At the PBEsol level, Co2RhNi2Al5 [No. 38] (biaxially strained by +1% in the (010) plane) (remark: doubtful: the k-mesh, or the interpolation on it, may be too coarse) shows a DOS near E_F (about ±0.2 eV) of 0.547 states/eV per atom.
According to r2SCAN, BeAl2GeN4 [Pc] has an atomic volume of 9.8 Å^3/atom.
At the r2SCAN level, Sc5ZrN4 [No. 12] shows a ħω_p (intraband, unscreened) of 2.71 eV, a smallest eigenvalue of the unscreened plasma frequency tensor of 1.82 eV, an energy of the lowest-lying plasmon of 13.33 eV, a plasmonic figure of merit −ε′/ε″ at 633 nm of 0.15, a percentage of solar radiation absorbed by an opaque slab of 50 % and a luminous transmittance T_lum for a 10 nm thin film of 45 %.
At the r2SCAN level, the point defect O(Cl) in CuH3NCl [No. 199] (1 out of 8) shows a ΔE_sub of 1.87 eV.
According to LDA, the (11-20) surface of MgAu2AgAl2 [P-3m1] (9.0 Å film) (remark: doubtful) has a DOS near E_F (about ±0.2 eV) of 0.371 states/eV per atom.
According to r2SCAN+rVV10, anti-Th3P4-type La4Bi3 has a magnetization M of 0.37 μB per atom.
According to r2SCAN+rVV10, Fr2Au2S3 [No. 15] has an energy above the convex hull of 0.0 meV per atom, a ρ_calc of 7.04 g/cm³ and a ΔE_f with SOC of -0.745 eV per atom.
According to MS0, Sc2Pd2Pb [P4/mbm] has an atomic volume of 19.4 Å^3/atom.
According to r2SCAN, Zn4As2P [No. 227] has an imaginary dielectric function ε_2 (interband only) at 3 eV of 12 and an imaginary dielectric function ε_2 (interband only) at 5 eV of 11.
At the r2SCAN level, the (0 1 0) surface of HgUO4 [No. 65] shows a specific surface energy of 0.31 J/m^2.
At the r2SCAN level, YbAl2As2O7 [No. 155] shows a CBM effective mass of 1.50 mₑ.
According to r2SCAN+rVV10, AcBiSe [No. 129] has a magnetization M of 0.00 μB per atom.